Calculated properties

## Y6CO3N2 (C2/m)
DFT-r2SCAN results
unit-cell volume: 348.7 Å³
number of formula units Z: 2

## gamma′-Ni3Al (Pm-3m)
SevenNet-l3i5 (machine-learned potential) results
unit-cell volume: 45.00 Å³
number of atoms in the cell: 4

## PbGeSTe (R3m, no. 160)
DFT-r2SCAN results
unit-cell volume (hexagonal axes): 334.1 Å³
number of formula units Z: 3

## molybdenum niobium nitride MoNb₂N₃ (P-6m2, no. 187)
DFT-PBE results
unit-cell volume: 64.04 Å³
number of formula units Z: 1